When the silver cobalt tin sulfide Ag2CoSnS4 (No. 121) is calculated with HSE06 (remark: another spin order may be lower), the total spin moment per formula unit is 3.00 μB. We ran r2SCAN on the magnesium zinc sulfide MgZn2S3 (No. 36) and found that its total magnetization is 0.00 μB per formula unit. We ran r2SCAN on the lead nickel sulfide Pb4NiS4 (No. 215) and found that its magnetic moment per formula unit is 0.00 μB. When the cesium zinc telluride Cs2ZnTe2 (No. 12) is calculated with r2SCAN+rVV10, the total magnetization is 0.00 μB per formula unit. We ran HSE06 on Mn3FeCo2Ni6 intermetallic (No. 25) (remark: another spin order may be lower) and found that its total magnetization is 21.59 μB per formula unit. We ran LAK on the barium strontium ruthenium oxide BaSrRu2O6 (No. 225) (remark: doubtful: the cells may be in different spin or electronic states, so their differences needn't come from the stated change; another spin order may be lower) and found that its total magnetization is 4.9 μB per formula unit. We ran r2SCAN+U+rVV10 on the iron chloride Fe3Cl7 (No. 1) and found that its magnetic moment per formula unit is 0.00 μB. We ran r2SCAN+rVV10 on MgGeI4 (No. 10) and found that its net moment per formula unit is 0.00 μB. We ran PBE on the nickel platinum chloride NiPtCl6 (No. 148) and found that its net moment is 0.00 μB/formula unit. We ran r2SCAN on Pt8GeB3 (P-3m1) and found that its total spin moment is 0.00 μB per formula unit. We ran r2SCAN+rVV10 on Rb3(SH)2(SeH) (No. 11) and found that its total magnetic moment is 0.00 μB per formula unit. We ran r2SCAN+rVV10 on Na4TlI3Br2 (No. 12) and found that its total magnetic moment is 0.00 μB per formula unit. We ran PBEsol on Fe4Co3Ni intermetallic (No. 25) (remark: another spin order may be lower) and found that its net magnetic moment is 15.13 μB per formula unit. We ran r2SCAN on Ca3Ni4Sn4 intermetallic (No. 71) and found that its total magnetization per formula unit is 0.00 μB. When the platinum zinc silicide PtZnSi (No. 129) is calculated with r2SCAN, the net moment per formula unit is 0.00 μB. We ran r2SCAN on LaCeCu2O2Se2 (No. 99) and found that its magnetic moment is 1.00 μB/formula unit. When the potassium nickel phosphide K2NiP2 (No. 63) is calculated with r2SCAN, the total spin moment per formula unit is 0.00 μB. When SrGeIrO6 (No. 149) is calculated with HSE06, the total magnetic moment is 0.00 μB/formula unit. We ran r2SCAN on the barium rhenium oxide BaReO4 (No. 88) and found that its total magnetic moment is 0.00 μB/formula unit. When the potassium bismuth vanadium chloride KBiVCl6 (No. 163) is calculated with r2SCAN+U+rVV10, the net magnetic moment is 3.00 μB/formula unit. When KCu3MnS4 (P-43m) is calculated with PBEsol (remark: another spin order may be lower), the net moment per formula unit is 3.00 μB. When the chromium manganese boride Cr2MnB4 (No. 71) is calculated with r2SCAN, the total spin moment is 0.00 μB per formula unit. We ran r2SCAN+U on the manganese iron niobium oxide Mn2FeNbO6 (No. 146) and found that its magnetic moment is 0.00 μB per formula unit. We ran r2SCAN on CrPdAg2 (P4/mmm) (remark: another spin order may be lower) and found that its total magnetization is 4.41 μB per formula unit.